First-principles data

Within r2SCAN+rVV10, GdFe(CN)6·4H2O in No. 63 is found to have an avg. spin mag. moment per Gd (own + induced) of 7 Bohr magnetons and an avg. spin mag. moment per Fe (own + induced) of 1 Bohr magnetons.
Co2MnGa (100) on top of GaAs (100), coincidence cell 2 was studied in r2SCAN+rVV10, where its minimum interfacial distance equals 2.33 Å and its interface dipole (ID) equals -1.25 eV.